According to MS2, iridium(IV) selenide (space group Pnma) has a unit-cell volume (Z = 8) of 466.8 Å³.
At the rVV10 level, GaAs (space group P4/nmm) shows a unit-cell volume of 89.04 Å³ and a number of atoms in the cell of 4.
At the PET-MAD-S 1.6+D3(BJ) (machine-learned potential) level, Te4As3PCl4 (space group P3m1) shows a unit-cell volume of 315.8 Å³ and a number of atoms in the cell of 12.
At the PBEsol level, LaZrNi2Ge2 (space group P-3m1) shows a unit-cell volume (6 atoms) of 107.3 Å³.